Computed values

Rb₂PaBr₄Cl₂ (space group C2/m, monoclinic) by r²SCAN+rVV10 → electrons per atom (filled shells, Rb 4p) 6.0, band centre from the valence band top (filled shells, Rb 4p) -11.58 eV, electrons per atom (filled shells, Pa 6d) 2.3, electrons per atom (filled shells, Pa 5f) 1.8, band centre from the valence band top (filled shells, Pa 5f) -1.44 eV, electrons per atom (filled shells, Br 4p) 5.4
Cu₂ZnGeSe₂S₂ (space group Pmn2₁, orthorhombic), electron transport by HSE06 + SOC → Seebeck coefficient at 900 K (doping 1e+18 per cm³) -481 μV/K, Seebeck coefficient at 900 K (doping 1e+19 per cm³) -296 μV/K, Seebeck coefficient at 900 K (doping 1e+20 per cm³) -172 μV/K, Seebeck coefficient at 900 K (doping 1e+21 per cm³) -92 μV/K
ordered IrSn₀.₅Ge₀.₅ (space group P2₁/c, monoclinic) by r²SCAN → field gradient Vzz (Sn) 10.3 ×10²¹ V/m², field gradient's asymmetry (Sn) 0.95, field gradient Vzz (Ge) -6.18 ×10²¹ V/m², field gradient's asymmetry (Ge) 0.78, quadrupole coupling size (Ge) 29.3 MHz, highest NQR line (Ge) 4.63 MHz
amorphous Ga2O3, Sn on Ga's site, mean over sites by HSE (remark: this method failed its lab check; a learned potential made the glass) → transition level above valence band (0/-1) 3.05 eV, transition level below conduction band (0/-1) 0.68 eV, transition level above valence band (+1/-1) 3.51 eV, transition level below conduction band (+1/-1) 0.24 eV